Calculated properties

Cd2MnTe3 (space group P3m1), start: HSE06 by spin-polarised G0W0 from HSE06 (with r2SCAN+U's spin-orbit coupling added) => G0W0(HSE06) quasiparticle gap including SOC 2.09 eV, splitting between majority- and minority-spin CBMs (HSE06-based G0W0, SOC included) 0.00 eV